* Pt2Se3 (R-3m): HSE06 with spin-orbit coupling HSE06+SOC band gap 0.00 eV, topological gap (HSE06) 0.00 eV
* CsKSe (Pnma): r2SCAN+rVV10 zz component of the Cs electric-field-gradient tensor in its principal axis system 4.61 ×10²¹ V/m², EFG asymmetry (Cs) 0.06, abs(CQ) for Cs 0.382 MHz, highest ν_NQR(Cs) 0.082 MHz, zz component of the K electric-field-gradient tensor in its principal axis system 0.70 ×10²¹ V/m², EFG asymmetry (K) 0.54
* CdLi2GeS2Te2 (Fmm2): HSE06 average volume per atom 25.8 Å³ per atom
* HgNaF4 (C2/m): r2SCAN maximum integrated spin magnetization within an atomic sphere 0.33 μ_B
* BiK2Cs4P (P-6m2): HSE06 calculated electronic band gap 0.57 eV
* (NH4)2PO3F·H2O (P21/c): r2SCAN+rVV10 calculated electronic band gap 5.53 eV
* C12H16CaK2N12O16 (C2/m), La on Ca's site, in equilibrium with the phases into which the crystal would decompose: r2SCAN+rVV10 with HSE06 band edges (remark: further charges may be stable) formation energy E_f of the defect with charge +1 for a Fermi level at the top of the valence band -2.31 eV, formation energy E_f of the defect with charge 0 for a Fermi level at the top of the valence band 2.31 eV
* MgZn3Se4 (I-42m): HSE06 calculated Eg^dir 2.62 eV, mass per unit volume 4.65 g cm⁻³, energy above the convex hull of competing phases 10 meV atom⁻¹
* Ag2SmGe2 (I4/mmm): PBEsol+U+SOC average DOS within approximately ±0.2 eV of the Fermi level 0.456 states/eV per atom, highest spin magnetic moment among all atomic sites 5.637 μ_B, maximum on-site orbital magnetic moment (absolute value) 0.791 μ_B
* PrTe2Se (Cmcm): r2SCAN+rVV10 width of the photon-energy range with hyperbolic dispersion 2.00 eV, average interband ε₂ between 800 and 2500 nm 9.5
* Ag12Zn3Al (P4/mmm): r2SCAN mean Bader effective charge QB of Ag -0.17 e, mean Bader effective charge QB of Zn 0.32 e, mean Bader effective charge QB of Al 1.02 e
* ordered K1.5Na0.5MoO4 (C2/c): r2SCAN conduction-band effective mass 5.30 m0
* wurtzite GaSb (P63mc), at 300 K: r2SCAN+rVV10 phonon thermal conductivity 29 W/(m·K), monoisotopic lattice thermal conductivity 30 W/(m·K), lattice contribution to the thermal conductivity with 100 nm grains 10 W/(m·K), phonon thermal diffusivity 21 mm²/s, constant-volume volumetric heat capacity ρc_v 1.39 MJ/(m³ K), heat-capacity-weighted anharmonic linewidth (% of frequency) 0.51 [experimental value: GaSb (zincblende, F-43m): thermal conductivity 0.32 W/(cm K), or 32 W/(m K) (single crystal, 300 K)]
* FeZr2H5 (P4/ncc): r2SCAN + spin-orbit coupling orbital moment per Fe atom (M ∥ c) 0.048 μ_B, Fe orbital moment for magnetization along the a axis 0.052 μ_B
* Ir2CaAs2 (P3221), elements: metals: r2SCAN lowest formation energy of an AB + BA antisite defect pair 2.41 eV
* PtNb2Zr (P42/mmc): rSCAN average DOS within approximately ±0.2 eV of the Fermi level 0.665 states/eV per atom
* BaLaPd2Sb2 (P-3m1): r2SCAN+rVV10 11 component of the elastic stiffness tensor in Voigt notation 132 GPa, 12 component of the elastic stiffness tensor in Voigt notation 84.1 GPa, 13 component of the elastic stiffness tensor in Voigt notation 37.1 GPa, 33 component of the elastic stiffness tensor in Voigt notation 90.6 GPa, 44 component of the elastic stiffness tensor in Voigt notation 30.2 GPa, 14 component of the elastic stiffness tensor in Voigt notation 1.2 GPa
* NH4ScAs2O7 (P21/c): r2SCAN conduction-band effective mass 0.63 m0
* PtPd3Si4 (Pm): r2SCAN density of electronic states at εF 0.25 per eV per atom
* Ni2GeTe5 (R-3m): r2SCAN+rVV10 average volume per atom 23.8 Å³ per atom
* Rh2Zr7Hf2 (C2/m): r2SCAN ρλ figure of merit along the worst transport axis 21.0 ×10⁻¹⁶ Ω m², degree of transport spin polarisation 0.0 %
* Fe2NbS3 (P21/m): r2SCAN+rVV10 Fe 3d partial density of states at the Fermi level per eV per Fe atom 0.28, Nb 4d partial density of states at the Fermi level per eV per Nb atom 0.21, S 3p partial density of states at the Fermi level per eV per S atom 0.082
* VS(0 1 0) slab (Cmcm), S termination above 2 V: r2SCAN site-projected magnetic moment of the outermost V atoms 2.18 μ_B
* ordered AgAlTe1.5Se0.5 (C2), Te vacancy, Wyckoff 2a (0, 0.71, 0), at the chemical potential limit that most favors the defect: r2SCAN+rVV10 with HSE06 band edges defect formation energy at mid-gap 2.28 eV